Simulation summary

r2SCAN meta-GGA gives thortveitite-type Mn$_2$P$_2$O$_7$ in C2/m a total spin moment of 0.00 μB/formula unit.
HSE06+D3 predicts that CuGePS in R3m has a total magnetic moment of 0.00 μB per formula unit.
r2SCAN+rVV10 predicts that Eu(NH3)2(BH4)2 in Pbcn has a magnetic moment per formula unit of 7.00 μB.
r2SCAN meta-GGA gives the thorium carbide Th$_4$C$_5$ in I$\bar{4}$2d a total spin moment of 0.00 μB/formula unit.
r2SCAN meta-GGA gives MnPdGa4 in P42/mmc a M$_{tot}$ of 0.00 μB per formula unit.
r2SCAN meta-GGA predicts that BaSrCu4V4O16 in I-42d has a total magnetic moment per formula unit of 0.00 μB.
r2SCAN+rVV10 gives the zirconium molybdenum oxide ZrMo$_2$O$_8$ in C2/m a net magnetic moment of 0.00 μB per formula unit.
r2SCAN+rVV10 gives ReP$_2$H$_8$I$_6$ in Fm$\bar{3}$m a magnetic moment of 0.00 μB per formula unit.
optB88-vdW+U+SOC predicts that the manganese telluride MnTe in Cmc2$_1$ has a total spin moment of 0.00 μB/formula unit.
r2SCAN+U gives the barium yttrium nickel oxide BaYNiO$_4$ in Pnma a M$_{tot}$ of 0.00 μB per formula unit.
r2SCAN meta-GGA predicts that the calcium magnesium tungsten oxide Ca$_2$MgWO$_6$ in R3 has a magnetic moment of 0.00 μB per formula unit.
r2SCAN meta-GGA predicts that the aluminum germanide Al$_4$Ge$_3$ in Amm2 has a net moment m per formula unit of 0.00 Bohr magnetons.
r2SCAN+rVV10 gives FrAcPo$_2$ in R$\bar{3}$m a magnetic moment of 0.00 μB/formula unit.
r2SCAN+U+rVV10 gives Fe$_2$(C$_2$O$_4$)(HPO$_4$)$_2$·2H$_2$O in P$\bar{1}$ a magnetic moment per formula unit of 0.00 μB.
r2SCAN+SOC predicts that the barium chromium fluoride BaCrF$_6$ in Fm$\bar{3}$m (remark: another spin order may be lower) has a net moment m per formula unit of 2.0 Bohr magnetons.
r2SCAN+rVV10 predicts that YBi$_2$O$_4$Cl in P4/mmm has a total spin moment of 0.00 μB/formula unit.